First-principles data

r²SCAN predicts that Nd3TaO7 (Cmcm) has a shear modulus μ of 86.3 GPa, a Young's modulus of 220 GPa, a Poisson's ratio (μ) of 0.27, a density of 7.53 g/cm³, a bulk modulus under hydrostatic loading of 161 GPa and an A^U of 0.09.